{"formula": "cubic gallium antimonide (110)/monoclinic strontium metaniobate (010)", "xc": "r2SCAN+rVV10 with HSE06 band edges", "valence band discontinuity ΔE_v (positive if higher in GaSb) [eV]": 3.71, "conduction band discontinuity ΔE_c (positive if higher in GaSb) [eV]": -0.187}
{"formula": "tetragonal Cd3La4Li", "sg": "I4/mmm", "xc": "r2SCAN meta-GGA", "real part of the dielectric function at 633 nm": -5.6, "imaginary part of the dielectric function at 633 nm": 15}
{"formula": "hexagonal Zr2N2Se", "sg": "P63/mmc", "case": "at a temperature of 300 K", "xc": "r2SCAN meta-GGA", "cutoff frequency for 50% of the phonon heat transport in 100 nm grains [cm⁻¹]": 121, "cutoff frequency for 90% of the phonon heat transport in 100 nm grains [cm⁻¹]": 221}
{"formula": "triclinic ordered LiW2O4I1.5Br3.5", "sg": "P-1", "case": "(100) surface", "xc": "r2SCAN+rVV10", "surface formation energy [J/m²]": 0.1}
{"formula": "Ba2Zn2SiAl", "sg": "P-6m2", "xc": "r2SCAN+SOC", "enthalpy of formation [eV atom⁻¹]": -0.3}
{"formula": "tetragonal MgGeN2", "sg": "I-42d", "case": "lithium-for-magnesium substitution (Li_{Mg})", "xc": "r2SCAN with HSE06 band edges", "remark": "further charges may be stable", "(0/−1) charge transition level above the VBM [eV]": 1.03, "(0/−1) charge transition level below the CBM [eV]": 2.93}
{"formula": "rhombohedral ordered Ge0.5Si0.5", "sg": "R-3m", "case": "(0001) surface", "xc": "r2SCAN meta-GGA", "surface formation energy [J/m²]": 1.4}
{"formula": "cubic Mn3SrRb4F12", "sg": "Im-3m", "xc": "r2SCAN+U shifted to the HSE06 gap", "long-wavelength refractive index": 1.48, "ε_inf": 2.19, "index of refraction n for 589 nm light": 1.49, "Abbe no.": 81, "photon energy hν at the 1 per micron onset of direct absorption [eV]": 6.55, "calculated absorption onset relative to the band gap [eV]": 1.56}
{"formula": "tetragonal SnYLa2N", "sg": "P4/mmm", "xc": "r2SCAN+rVV10", "electric field gradient V_zz at Sn [×10²¹ V/m²]": -7.63, "Sn quadrupolar asymmetry parameter η_Q": 0.00, "electric field gradient V_zz at N [×10²¹ V/m²]": 0.94, "N quadrupolar asymmetry parameter η_Q": 0.00, "N NQCC (absolute value) [MHz]": 0.464, "highest zero-field quadrupole resonance frequency of the N nuclei [MHz]": 0.348}
{"formula": "MgHfZr2N4", "sg": "P63/mmc", "xc": "r2SCAN meta-GGA", "enthalpy of formation [eV atom⁻¹]": -1.8}
{"formula": "rhombohedral OsEu6O12", "sg": "R-3", "xc": "r2SCAN meta-GGA", "europium 5d density of states at the Fermi energy per eV per europium atom": 0.074, "europium 4f density of states at the Fermi energy per eV per europium atom": 0.97, "osmium 5d density of states at the Fermi energy per eV per osmium atom": 3.06, "oxygen 2p density of states at the Fermi energy per eV per oxygen atom": 0.32}
{"formula": "Sc3CF3", "sg": "R-3", "xc": "r2SCAN+rVV10", "electric field gradient V_zz at F [×10²¹ V/m²]": -1.48, "F quadrupolar asymmetry parameter η_Q": 0.12}
{"formula": "amorphous Sb0.53Te0.26Se0.21", "xc": "r2SCAN meta-GGA", "remark": "a learned potential made the glass", "ε_s": 45.106}
{"formula": "Y3In5O12", "sg": "Ia-3d", "xc": "r2SCAN meta-GGA", "formation energy relative to the convex hull [meV/atom]": 105, "cohesion energy [eV atom⁻¹]": 5.43, "calculated density [g/cc]": 6.24}
{"formula": "hexagonal Ru5Mo", "sg": "P-6m2", "case": "nickel-for-ruthenium substitution (Ni_{Ru}) (site 4 of 6), doped with 3.33% nickel", "xc": "HSE06 hybrid DFT", "D(E) averaged from about 0.4 eV below to about 0.4 eV above E_F [states/eV per atom]": 0.711}
{"formula": "Be3Al2Si6O18", "sg": "P6/mcc", "xc": "r2SCAN meta-GGA", "mean on-site force constant Φ_ii of Be [N/m]": 236, "mean on-site force constant Φ_ii of Al [N/m]": 313, "mean on-site force constant Φ_ii of Si [N/m]": 804, "mean on-site force constant Φ_ii of O [N/m]": 389}